DFT results

| Crystal | Space group | Theory | Remark | Total spin moment per formula unit [μB] |
|---|---|---|---|---|
| triclinic PdS₄V₂ | P1̄ | r2SCAN meta-GGA | - | 0.00 |
| Na2Fe(CO3)2 | P-1 | r²SCAN+U | - | 0.00 |
| rhombohedral BiPbRh₄Y₂ | R3̄m | r2SCAN meta-GGA | the magnetic order is undecided | 0.00 |
| trigonal AsBaFeO₆ | P312 | r2SCAN meta-GGA | not the ground state | 3.00 |
| UMn2Ge2 | I4/mmm | r2SCAN meta-GGA | other calculations of this phase find no net moment | 10.33 |
| CsClO4 | P21/m | r²SCAN+rVV10 | - | 0.00 |
| RbCuO | I41/amd | r2SCAN meta-GGA | - | 0.00 |
| PrPdSb2 | P4/nmm | r²SCAN+rVV10 | 4f moments left out | 0.00 |
| orthorhombic Ag₂BaGeS₄ | I222 | r2SCAN meta-GGA | - | 0.00 |
| Ba2Ca2P2Te | R-3m | r²SCAN+rVV10 | - | 0.00 |
| triclinic Cd₂B₅O₉I·H₂O | P1 | DFT (PBEsol) | - | 0.00 |
| triclinic Ca(OH)₂·5H₂O | P1 | r²SCAN+D3 | - | 0.00 |